Calculated properties

## beta-gallium oxide, N_{O}-Al_{Ga}
hybrid DFT (HSE06) results
net spin moment at charge +1: 0 μ_B
net spin moment at charge 0: 1 μ_B
net spin moment at charge -1: 0 μ_B

## ZnTe (zinc telluride), V_{Te}-V_{Te}
hybrid DFT (HSE06) results
remark: v_Te–v_Te can rearrange into a lower defect
net spin moment at charge +4: 0 μ_B
net spin moment at charge +2: 0 μ_B
net spin moment at charge 0: 0 μ_B

## InGaZnO4 (IGZO) (space group No. 10), F_{i}-N_{O}, modeled as an ordered alloy
hybrid DFT (HSE06) results
remark: N_O–F_i can rearrange into a lower defect
net spin moment at charge -1: 1 μ_B
net spin moment at charge -2: 0 μ_B

## wurtzite AlN (space group P63mc), Ge on Al's site next to a vacancy of Al
hybrid DFT (HSE06) results
net spin moment at charge 0: 2 μ_B
net spin moment at charge -1: 1 μ_B
net spin moment at charge -2: 0 μ_B

## rutile (titanium dioxide), V_{O}-V_{O}
hybrid DFT (HSE06) results
remark: sensitive to the host's soft mode
net spin moment at charge 0: 4 μ_B

## C (carbon) (space group No. 227), Sn_{C}-B_{C}
hybrid DFT (HSE06) results
net spin moment at charge +1: 0 μ_B
net spin moment at charge 0: 1 μ_B
net spin moment at charge -1: 0 μ_B

## monoclinic hafnium oxide, Zr_{Hf}-Sr_{Hf}
hybrid DFT (HSE06) results
remark: the host may rearrange around Sr_Hf–Zr_Hf(+2)
net spin moment at charge +2: 2 μ_B

## GaAs (gallium arsenide), S_{As}-B_{Ga}
hybrid DFT (HSE06) results
net spin moment at charge +1: 0 μ_B
net spin moment at charge 0: 1 μ_B

## monoclinic ZrO2 (space group P21/c), Ge on Zr's site next to Y on Zr's site
hybrid DFT (HSE06) results
net spin moment at charge 0: 1 μ_B
net spin moment at charge -1: 0 μ_B
net spin moment at charge -3: 0 μ_B

## α-quartz germanium dioxide, H_{i}-N_{O}
hybrid DFT (HSE06) results
net spin moment at charge +2: 0 μ_B
net spin moment at charge +1: 1 μ_B
net spin moment at charge 0: 0 μ_B

## 4H-silicon carbide (space group No. 186), Si monovacancy next to a vanadium atom occupying a Si lattice site
hybrid DFT (HSE06) results
remark: V_Si–v_Si(0) can rearrange into a lower defect; V_Si–v_Si can rearrange into a lower defect; another spin is within 0.1 eV
net spin moment at charge 0: 1 μ_B

## 2H-tungsten diselenide, H_{i}-V_{Se}
hybrid DFT (HSE06) results
net spin moment at charge +1: 0 μ_B
net spin moment at charge 0: 1 μ_B

## beta-Si3N4 (space group P63/m), P on Si's site next to Si on N's site
hybrid DFT (HSE06) results
remark: P_Si–Si_N(0) can rearrange into a lower defect; P_Si–Si_N can rearrange into a lower defect
net spin moment at charge 0: 0 μ_B

## zinc-blende GaSb (space group F-43m), Be on Ga's site next to Zn on Ga's site
hybrid DFT (HSE06) results
net spin moment at charge -2: 0 μ_B

## 2H-molybdenum disulfide (space group No. 194), W_{Mo}-Cl_{S}
hybrid DFT (HSE06) results
net spin moment at charge +1: 0 μ_B
net spin moment at charge 0: 1 μ_B

## ZnO (zinc oxide), H_{i}-V_{O}
hybrid DFT (HSE06) results
remark: the atom fills the vacancy
net spin moment at charge +1: 0 μ_B

## c-indium oxide, V_{In}
hybrid DFT (HSE06) results
remark: v_In(+2) can rearrange into a lower defect; the host may rearrange around v_In(+2); another spin is within 0.1 eV
net spin moment at charge +2: 3 μ_B

## alpha-quartz silica (space group No. 154), F_{i}-As_{Si}
hybrid DFT (HSE06) results
remark: the host may rearrange around As_Si–F_i(-2)
net spin moment at charge -2: 0 μ_B

## α-Al2O3 (space group R-3c), interstitial O next to interstitial O
hybrid DFT (HSE06) results
remark: O_i–O_i(-4) may not be converged
net spin moment at charge -4: 0 μ_B

## Ge (germanium), Sb_{Ge}-N_{Ge}
hybrid DFT (HSE06) results
net spin moment at charge 0: 0 μ_B

## CdTe (cadmium telluride), Cl_{Te}-As_{Te}
hybrid DFT (HSE06) results
net spin moment at charge 0: 0 μ_B

## zinc-blende SiGe (space group No. 216), V_{Si}-B_{Si}, modeled as an ordered alloy
hybrid DFT (HSE06) results
remark: B_Si–v_Si can rearrange into a lower defect
net spin moment at charge 0: 1 μ_B
net spin moment at charge -1: 2 μ_B

## zircon-type hafnium silicate, Y_{Hf}-Al_{Si}
hybrid DFT (HSE06) results
remark: the host may rearrange around Al_Si–Y_Hf(+1)
net spin moment at charge +1: 1 μ_B

## α-SnO (space group P4/nmm), F on O's site next to N on O's site
hybrid DFT (HSE06) results
net spin moment at charge 0: 0 μ_B

## h-boron nitride (space group No. 194), B_{N}-Al_{B}
hybrid DFT (HSE06) results
net spin moment at charge +2: 0 μ_B
net spin moment at charge +1: 1 μ_B
net spin moment at charge 0: 0 μ_B
net spin moment at charge -1: 1 μ_B
net spin moment at charge -2: 0 μ_B

## rutile SnO2 (space group P42/mnm), F on O's site next to N on O's site
hybrid DFT (HSE06) results
remark: F_O–N_O(+6) can rearrange into a lower defect; F_O–N_O(+6) may not be converged; the host may rearrange around F_O–N_O(+6)
net spin moment at charge +6: 0 μ_B

## GaN (gallium nitride), N_{i}-In_{Ga}
hybrid DFT (HSE06) results
net spin moment at charge +2: 1 μ_B
net spin moment at charge +1: 2 μ_B
net spin moment at charge 0: 1 μ_B

## hexagonal lanthanum oxide (space group No. 164), Zr_{La}-Ge_{La}
hybrid DFT (HSE06) results
remark: Ge_La–Zr_La(0) has rearranged away from the named sites; the host may rearrange around Ge_La–Zr_La(0)
net spin moment at charge 0: 0 μ_B